Calculated properties

Within r²SCAN, La6RuRhIn2 in #148 (remark: metallic, and in good metals electrons carry most of the heat) is found to have a vl of 3.29 km/s, a transverse sound velocity of 1.53 km/s, a mean sound velocity vm of 1.72 km/s, a characteristic Debye temperature Θ of 161 K and a κ_min of 0.35 W m-1 K-1.